Q: What does r²SCAN shifted to the HSE06 gap give for orthorhombic SrYCuSeS2 (Cmcm)?
A: The calculated onset energy in excess of the band gap Eg is 0.73 eV, the direct absorption edge (α = 10 μm⁻¹) is 3.86 eV, the direct absorption coefficient at 589 nm is 0.00 per μm and the ideal solar cell efficiency for a 0.5 μm thick absorber with direct absorption only is 6.5 %.

Task: estimate the r²SCAN+U shifted to the HSE06 gap result for monoclinic sodium nickel oxide.
Answer: calculated onset energy in excess of the band gap Eg 0.29 eV, direct absorption edge (α = 10 μm⁻¹) 2.74 eV, direct absorption coefficient at 589 nm 0.00 per μm and ideal solar cell efficiency for a 0.5 μm thick absorber with direct absorption only 10.0 %

Q: What does r²SCAN shifted to the HSE06 gap give for orthorhombic AgInHfS3 (Cmcm)?
A: The calculated onset energy in excess of the band gap Eg is 0.03 eV, the direct absorption edge (α = 10 μm⁻¹) is 1.48 eV, the direct absorption coefficient at 589 nm is 15 per μm and the ideal solar cell efficiency for a 0.5 μm thick absorber with direct absorption only is 32.6 %.

Task: estimate the r²SCAN shifted to the HSE06 gap result for kesterite Ag2ZnSiSe4.
Answer: calculated onset energy in excess of the band gap Eg 0.14 eV, direct absorption edge (α = 10 μm⁻¹) 3.16 eV, direct absorption coefficient at 589 nm 0.93 per μm and ideal solar cell efficiency for a 0.5 μm thick absorber with direct absorption only 19.7 %

Task: estimate the r²SCAN shifted to the HSE06 gap result for rhombohedral Na4Bi3InS8 (R-3m).
Answer: calculated onset energy in excess of the band gap Eg 0.75 eV, direct absorption edge (α = 10 μm⁻¹) 2.87 eV, direct absorption coefficient at 589 nm 0.00 per μm and ideal solar cell efficiency for a 0.5 μm thick absorber with direct absorption only 5.4 %

Task: estimate the r²SCAN+rVV10 shifted to the HSE06 gap result for Tl3LaEr2Te6 (C2/m) (remark: 4f levels left out).
Answer: calculated onset energy in excess of the band gap Eg 1.26 eV, direct absorption edge (α = 10 μm⁻¹) 2.87 eV, direct absorption coefficient at 589 nm 0.050 per μm and ideal solar cell efficiency for a 0.5 μm thick absorber with direct absorption only 6.2 %

Task: estimate the r²SCAN+U shifted to the HSE06 gap result for AgMoF6 (P-1).
Answer: calculated onset energy in excess of the band gap Eg 0.22 eV, direct absorption edge (α = 10 μm⁻¹) 2.65 eV, direct absorption coefficient at 589 nm 0.89 per μm and ideal solar cell efficiency for a 0.5 μm thick absorber with direct absorption only 17.9 %

Task: estimate the r²SCAN+rVV10 shifted to the HSE06 gap result for IrH2Cl6 (C2/c).
Answer: calculated onset energy in excess of the band gap Eg 0.06 eV, direct absorption edge (α = 10 μm⁻¹) 2.32 eV, direct absorption coefficient at 589 nm 0.30 per μm and ideal solar cell efficiency for a 0.5 μm thick absorber with direct absorption only 29.3 %

Task: estimate the r²SCAN+rVV10 shifted to the HSE06 gap result for monoclinic VSb2Se4 (C2/m).
Answer: calculated onset energy in excess of the band gap Eg 0.20 eV, direct absorption edge (α = 10 μm⁻¹) 1.92 eV, direct absorption coefficient at 589 nm 13 per μm and ideal solar cell efficiency for a 0.5 μm thick absorber with direct absorption only 27.8 %

Task: estimate the r²SCAN shifted to the HSE06 gap result for orthorhombic Gd3NSe3 (Pnma).
Answer: calculated onset energy in excess of the band gap Eg 0.40 eV, direct absorption edge (α = 10 μm⁻¹) 2.91 eV, direct absorption coefficient at 589 nm 0.33 per μm and ideal solar cell efficiency for a 0.5 μm thick absorber with direct absorption only 14.7 %

Q: What does r²SCAN+rVV10 shifted to the HSE06 gap give for RbPdUS3 (Cmcm)?
A: The calculated onset energy in excess of the band gap Eg is 0.19 eV, the direct absorption edge (α = 10 μm⁻¹) is 1.37 eV, the direct absorption coefficient at 589 nm is 26 per μm and the ideal solar cell efficiency for a 0.5 μm thick absorber with direct absorption only is 26.5 %.

Task: estimate the r²SCAN+rVV10 shifted to the HSE06 gap result for monoclinic Tl6AtBr5 (C2/m).
Answer: calculated onset energy in excess of the band gap Eg 0.08 eV, direct absorption edge (α = 10 μm⁻¹) 3.43 eV, direct absorption coefficient at 589 nm 0.00 per μm and ideal solar cell efficiency for a 0.5 μm thick absorber with direct absorption only 10.2 %

Q: What does r²SCAN+rVV10 shifted to the HSE06 gap give for hexagonal Rb5AgAs2 (P6_3/mmc)?
A: The calculated onset energy in excess of the band gap Eg is 0.81 eV, the direct absorption edge (α = 10 μm⁻¹) is 2.01 eV, the direct absorption coefficient at 589 nm is 13 per μm and the ideal solar cell efficiency for a 0.5 μm thick absorber with direct absorption only is 13.1 %.

Q: What does r²SCAN shifted to the HSE06 gap give for monoclinic ordered Zr0.5Ti0.5RhSb (Pm)?
A: The calculated onset energy in excess of the band gap Eg is 0.56 eV, the direct absorption edge (α = 10 μm⁻¹) is 2.36 eV, the direct absorption coefficient at 589 nm is 1.7 per μm and the ideal solar cell efficiency for a 0.5 μm thick absorber with direct absorption only is 16.0 %.

Task: estimate the r²SCAN shifted to the HSE06 gap result for hexagonal Tl3OsF8 (P6_3mc).
Answer: calculated onset energy in excess of the band gap Eg 0.03 eV, direct absorption edge (α = 10 μm⁻¹) 1.81 eV, direct absorption coefficient at 589 nm 11 per μm and ideal solar cell efficiency for a 0.5 μm thick absorber with direct absorption only 27.3 %

Q: What does r²SCAN shifted to the HSE06 gap give for monoclinic calcium niobium oxynitride (CaNbO2N) (P2_1/c)?
A: The calculated onset energy in excess of the band gap Eg is 0.12 eV, the direct absorption edge (α = 10 μm⁻¹) is 2.47 eV, the direct absorption coefficient at 589 nm is 3.6 per μm and the ideal solar cell efficiency for a 0.5 μm thick absorber with direct absorption only is 23.2 %.

Task: estimate the r²SCAN+U shifted to the HSE06 gap result for K2MnCl4F2 (C2/m).
Answer: calculated onset energy in excess of the band gap Eg 0.18 eV, direct absorption edge (α = 10 μm⁻¹) 2.80 eV, direct absorption coefficient at 589 nm 0.00 per μm and ideal solar cell efficiency for a 0.5 μm thick absorber with direct absorption only 12.7 %

Task: estimate the r²SCAN+rVV10 shifted to the HSE06 gap result for monoclinic silicon monotelluride (SiTe) (Cm).
Answer: calculated onset energy in excess of the band gap Eg 0.29 eV, direct absorption edge (α = 10 μm⁻¹) 1.34 eV and ideal solar cell efficiency for a 0.5 μm thick absorber with direct absorption only 23.4 %

Task: estimate the r²SCAN shifted to the HSE06 gap result for orthorhombic Ca3NbN3 (Cmcm).
Answer: calculated onset energy in excess of the band gap Eg 0.00 eV, direct absorption edge (α = 10 μm⁻¹) 1.24 eV and ideal solar cell efficiency for a 0.5 μm thick absorber with direct absorption only 33.3 %

Q: What does r²SCAN+U+rVV10 shifted to the HSE06 gap give for CsMnCl4 (C2/m)?
A: The calculated onset energy in excess of the band gap Eg is 0.14 eV, the direct absorption edge (α = 10 μm⁻¹) is 2.50 eV, the direct absorption coefficient at 589 nm is 0.00 per μm and the ideal solar cell efficiency for a 0.5 μm thick absorber with direct absorption only is 15.5 %.

Task: estimate the r²SCAN shifted to the HSE06 gap + spin-orbit coupling result for orthorhombic Fr2ZnGe (Cmcm).
Answer: calculated onset energy in excess of the band gap Eg 0.60 eV, direct absorption edge (α = 10 μm⁻¹) 1.28 eV, direct absorption coefficient at 589 nm 44 per μm and ideal solar cell efficiency for a 0.5 μm thick absorber with direct absorption only 6.5 %

Q: What does r²SCAN+rVV10 shifted to the HSE06 gap give for GaUI4 (C2/m)?
A: The calculated onset energy in excess of the band gap Eg is 0.08 eV, the direct absorption edge (α = 10 μm⁻¹) is 4.13 eV, the direct absorption coefficient at 589 nm is 5.6 per μm and the ideal solar cell efficiency for a 0.5 μm thick absorber with direct absorption only is 22.9 %.

Task: estimate the r²SCAN+rVV10 shifted to the HSE06 gap result for K2YPuSe4 (P2/m).
Answer: calculated onset energy in excess of the band gap Eg 0.24 eV, direct absorption edge (α = 10 μm⁻¹) 3.47 eV, direct absorption coefficient at 589 nm 0.12 per μm and ideal solar cell efficiency for a 0.5 μm thick absorber with direct absorption only 15.7 %

Q: What does r²SCAN+rVV10 shifted to the HSE06 gap give for rhombohedral TlAcTe2 (R-3m)?
A: The calculated onset energy in excess of the band gap Eg is 0.84 eV, the direct absorption edge (α = 10 μm⁻¹) is 3.03 eV, the direct absorption coefficient at 589 nm is 0.00 per μm and the ideal solar cell efficiency for a 0.5 μm thick absorber with direct absorption only is 7.8 %.